| Compound | Symmetry | Method | Result |
|---|---|---|---|
| LiTl$_{3}$Mo$_{2}$O$_{8}$ | P6$_{3}$mc, No. 186 | r2SCAN meta-GGA | second-order elastic constant C$_{11}$ 61.6 GPa; second-order elastic constant C$_{12}$ 33.8 GPa; second-order elastic constant C$_{13}$ 23.2 GPa; second-order elastic constant C$_{33}$ 45.6 GPa; second-order elastic constant C$_{44}$ 4.4 GPa |
| RbBa$_{4}$P$_{3}$O | I4/mcm, No. 140 | r2SCAN+rVV10 | second-order elastic constant C$_{11}$ 67.8 GPa; second-order elastic constant C$_{12}$ 14.4 GPa; second-order elastic constant C$_{13}$ 19.3 GPa; second-order elastic constant C$_{33}$ 70.3 GPa; second-order elastic constant C$_{44}$ 18.3 GPa; second-order elastic constant C$_{66}$ 14.7 GPa |